Q: What does LDA give for α-MnS [Fm3̄m, cubic] (remark: not the ground state)?
A: The volume of the unit cell (Z = 4) is 110.2 Å³.

Q: What does r²SCAN+rVV10 give for MgHgTeSe [R3m]?
A: The volume of the unit cell (hexagonal axes) is 365.8 Å³ and the number of formula units Z is 3.

Q: What does PBEsol give for KLaZr₂O₆ [I4̄2m, tetragonal]?
A: The volume of the unit cell is 273.6 Å³ and the number of atoms in the cell is 20.

Task: estimate the PBE+D3(BJ) result for SnMgO₂ [Cm, monoclinic].
Answer: volume of the unit cell (24 atoms) 408.0 Å³

Task: estimate the r²SCAN result for Li2MgSn [F-43m].
Answer: volume of the unit cell 310.4 Å³ and number of formula units Z 4

Task: estimate the r²SCAN+D4 result for AcCuOS [Cmme, orthorhombic].
Answer: volume of the unit cell (16 atoms) 309.1 Å³ and volume per atom 19.32 Å³

Q: What does r²SCAN+rVV10 give for La4Cu2Fe2O11 [Pm]?
A: The volume of the unit cell (Z = 1) is 234.5 Å³.

Task: estimate the r²SCAN result for NbRu₂Fe [P4/mmm, tetragonal].
Answer: volume of the unit cell (Z = 1) 58.38 Å³ and volume per atom 14.59 Å³

Task: estimate the r²SCAN result for ScCo3B2 [P6/mmm].
Answer: volume of the unit cell (Z = 1) 60.12 Å³

Q: What does HSE06 give for Ca₂HfGeO₆ [P2₁/c, monoclinic]?
A: The volume of the unit cell (20 atoms) is 230.4 Å³.

Task: estimate the r²SCAN+rVV10 result for ZrGe₃ [Cmcm, orthorhombic].
Answer: volume of the unit cell 290.9 Å³, number of atoms in the cell 16 and volume per atom 18.18 Å³

Task: estimate the LDA result for corundum-type Ti₂O₃ [R3̄c, rhombohedral].
Answer: volume of the unit cell (hexagonal axes) 298.6 Å³ and number of atoms in the cell 30

Task: estimate the r²SCAN result for tetragonal PtO.
Answer: volume of the unit cell 51.83 Å³ and number of atoms in the cell 4

Task: estimate the PET-OMat-S (machine-learned potential) result for Ti₃Ag₅ [P4/mmm, tetragonal].
Answer: volume of the unit cell 139.0 Å³ and number of atoms in the cell 8

Task: estimate the LDA result for γ-GaSe [R3m, rhombohedral].
Answer: volume of the unit cell (hexagonal axes, Z = 6) 281.1 Å³ and volume per atom 23.43 Å³

Q: What does PBE give for ordered Sc₀.₇₅Al₀.₂₅N [R3̄m, rhombohedral]?
A: The volume of the unit cell (hexagonal axes) is 257.5 Å³ and the number of atoms in the cell is 24.

Q: What does HSE06 give for ZnScGaO₄ [R3m, rhombohedral]?
A: The volume of the unit cell (hexagonal axes) is 236.9 Å³ and the number of formula units Z is 3.

Q: What does TPSS give for NbNiAl [F-43m]?
A: The volume of the unit cell (Z = 4) is 189.2 Å³.

Q: What does PBE give for ordered AlP₀.₇₅Sb₀.₂₅ [Cm, monoclinic]?
A: The volume of the unit cell (16 atoms) is 370.2 Å³ and the volume per atom is 23.14 Å³.

Q: What does PBE+U give for Ag5CrNi4O10 [P-1]?
A: The volume of the unit cell is 227.0 Å³ and the number of formula units Z is 1.

Q: What does PBE give for Ag [Fm-3m]?
A: The volume of the unit cell (4 atoms) is 71.36 Å³.

Task: estimate the PBE result for AgIn [P3̄m1, trigonal].
Answer: volume of the unit cell 87.96 Å³ and number of formula units Z 2

Task: estimate the HSE06 result for BaPbMnO4 [I4mm].
Answer: volume of the unit cell (14 atoms) 197.3 Å³

Task: estimate the PET-OMat-S (machine-learned potential) result for Mn3Fe3Ni4 [P4/mmm].
Answer: volume of the unit cell (Z = 1) 111.5 Å³

Task: estimate the HSE06 result for Li₅TaS₄Cl₂ [Amm2, orthorhombic].
Answer: volume of the unit cell 478.1 Å³ and number of atoms in the cell 24

Q: What does MACE-MPA-0 (machine-learned potential) give for Ba₂H₃NSe₆ [P6̄2m, hexagonal]?
A: The volume of the unit cell is 302.7 Å³ and the number of formula units Z is 1.

Task: estimate the PBE result for HoAu2 [I4/mmm].
Answer: volume of the unit cell 125.7 Å³ and number of atoms in the cell 6

Q: What does PBEsol give for Ag₂AlGaSe₄ [I4̄, tetragonal]?
A: The volume of the unit cell is 387.0 Å³, the number of formula units Z is 2 and the volume per atom is 24.19 Å³.

Q: What does HSE06 give for ZrPd₂Sb [P6₃/mmc, hexagonal]?
A: The volume of the unit cell (8 atoms) is 148.0 Å³.

Q: What does LDA give for KCP [Cc, monoclinic]?
A: The volume of the unit cell (12 atoms) is 306.0 Å³.

Q: What does PBEsol give for Ti₃NbAlCo [Amm2, orthorhombic]?
A: The volume of the unit cell is 361.8 Å³ and the number of atoms in the cell is 24.

Q: What does r²SCAN+U+rVV10 give for MoOF₃ [Cm, monoclinic]?
A: The volume of the unit cell is 248.0 Å³, the number of formula units Z is 4 and the volume per atom is 12.40 Å³.